TaW7 (P4/mmm) | DFT-r2SCAN | ∂Pa/∂T at constant strain at 300 K: 3.8 MPa/K | thermal pressure slope ∂Pth/∂T along b at 300 K: 3.8 MPa/K | c-axis thermal pressure coefficient at 300 K: 3.9 MPa/K
WC-type niobium nitride | DFT-r2SCAN | ∂Pa/∂T at constant strain at 300 K: 4.2 MPa/K | thermal pressure slope ∂Pth/∂T along b at 300 K: 4.2 MPa/K | c-axis thermal pressure coefficient at 300 K: 4.5 MPa/K
scheelite-type gadolinium vanadate | DFT-r2SCAN | ∂Pa/∂T at constant strain at 300 K: 2.8 MPa/K | thermal pressure slope ∂Pth/∂T along b at 300 K: 2.8 MPa/K | c-axis thermal pressure coefficient at 300 K: 3.2 MPa/K
Hf3Si2 (P4/mbm) | DFT-r2SCAN | ∂Pa/∂T at constant strain at 300 K: 3.2 MPa/K | thermal pressure slope ∂Pth/∂T along b at 300 K: 3.2 MPa/K | c-axis thermal pressure coefficient at 300 K: 2.9 MPa/K
orthorhombic GdTiO3 | r2SCAN+U | ∂Pa/∂T at constant strain at 300 K: 3.9 MPa/K | thermal pressure slope ∂Pth/∂T along b at 300 K: 5.2 MPa/K | c-axis thermal pressure coefficient at 300 K: 5.0 MPa/K
NiAs-type chromium monotelluride | DFT-r2SCAN | ∂Pa/∂T at constant strain at 300 K: 2.9 MPa/K | thermal pressure slope ∂Pth/∂T along b at 300 K: 2.9 MPa/K | c-axis thermal pressure coefficient at 300 K: 3.4 MPa/K